monoclinic DyICl₂ (C2/m, No. 12) / r²SCAN+rVV10 / unit cell volume (16 atoms) 545.6 Å³
hexagonal Zr₄AsO₂S (P6̄m2, No. 187) / r2SCAN / unit cell volume (8 atoms) 123.6 Å³
Na2AgAsS4 (Pmn21) / PBEsol / unit cell volume (Z = 2) 389.6 Å³ / volume per atom 24.35 Å³
TaNb3Mn8 (P1) / r2SCAN / unit cell volume 174.5 Å³ / number of atoms in the cell 12
tetragonal TaP (I4₁md, No. 109) / HISS / unit cell volume 123.6 Å³ / number of formula units Z 4 / volume per atom 15.45 Å³
rhombohedral Mg₄PtPd₂Ag (R3̄m, No. 166) / vdW-DF3-opt2 / unit cell volume (hexagonal axes) 389.1 Å³ / number of formula units Z 3
trigonal SnInAsSe (P3m1, No. 156) / optB86b-vdW / unit cell volume 116.3 Å³ / number of formula units Z 1
tetragonal YMgSn (I4/mmm, No. 139) / r2SCAN / unit cell volume (Z = 4) 307.3 Å³
tetragonal Au₃In (I4/mmm, No. 139) / HSE06 / unit cell volume (Z = 4) 294.3 Å³
rhombohedral CsMn₄S₈ (R3̄m, No. 166) / r2SCAN / unit cell volume (hexagonal axes) 1038 Å³ / number of atoms in the cell 39
orthorhombic PbCeThO₆ (Imm2, No. 44) / r²SCAN+rVV10 / unit cell volume (18 atoms) 243.9 Å³
Cu2AlSe2 (I4/mmm) / PW91 / unit cell volume (10 atoms) 184.6 Å³
β-SrCN2 (R-3m) / PBE / unit cell volume (hexagonal axes, Z = 3) 210.5 Å³
Hf4TiMoSi4 (P4/m) / r2SCAN / unit cell volume 167.9 Å³ / number of formula units Z 1
monoclinic Hg₃Cd₂Be₅Te₁₀ (C2, No. 5) / r²SCAN+rVV10 / unit cell volume (80 atoms) 2218 Å³
Ga3Al2InN6 (P31m) / PBEsol / unit cell volume 139.6 Å³ / number of formula units Z 1
trigonal TlCdRhBr₆ (P312, No. 149) / r2SCAN / unit cell volume (Z = 1) 294.0 Å³
orthorhombic KScSn₂O₆ (Amm2, No. 38) / SevenNet-l3i5 (machine-learned potential) / unit cell volume (Z = 2) 274.8 Å³
Sn4In3SbSe10 (Pm) / PBEsol / unit cell volume (Z = 1) 475.7 Å³
cubic ordered CdTe₀.₇₅S₀.₂₅ (Pm3̄m, No. 221) / PBEsol / unit cell volume (8 atoms) 201.1 Å³
cubic Ba₂HfPoO₆ (Fm3̄m, No. 225) / HSE06 / unit cell volume (Z = 4) 632.0 Å³
cubic Al₄Sb₃As (P4̄3m, No. 215) / PET-MAD-S 1.6 (machine-learned potential) / unit cell volume 222.5 Å³ / number of formula units Z 1
MoAgNi2 (I-4m2) / HSE06 / unit cell volume 104.9 Å³ / number of formula units Z 2
tetragonal ScCuP₂ (P4/nmm, No. 129) / r²SCAN+rVV10 / unit cell volume (Z = 2) 118.9 Å³